Calculated properties

1. trigonal MgCa2O3 [P-3m1], (11-20) slab, 8.1 Å thick layer: rev-vdW-DF2 CBM depth below vacuum 2.08 eV
2. Ag8GeTe6 [Pmn21]: r2SCAN+rVV10 average net Bader charge per Ag atom 0.17 e, average net Bader charge per Ge atom 0.47 e, average net Bader charge per Te atom -0.30 e
3. monoclinic Zn2CdTe3 [Cc]: HSE06 + spin-orbit coupling Seebeck coefficient along the most conductive principal axis at 900 K without doping -584 uV/K, thermoelectric power of the undoped crystal along its second-best conducting axis at 900 K -584 uV/K, Seebeck coefficient S of the undoped material at 900 K along the principal axis of lowest conductivity -573 uV/K
4. triclinic RuN4 [P-1]: PBEsol+DMFT maximum dynamically screened moment of a d shell in the paramagnetic state 0.110 μ_B, instantaneous d-shell moment (maximum over sites) 1.271 μ_B, m*/m_band 1.137
5. tetragonal CoZr2 [I4/mcm]: r²SCAN Zr–Co nearest-neighbor distance 2.72 Å
6. orthorhombic RuZnO4 [Cmmm], (311) slab: r²SCAN E_surf 0.68 J/m²
7. SrAg2As2 [I4/mmm]: r²SCAN DOS at the Fermi level 0.36 per eV per atom
8. CoPt2Cu [R-3m]: r²SCAN average Bader volume of Co 10.6 Å³, average Bader volume of Pt 16.3 Å³, average Bader volume of Cu 11.1 Å³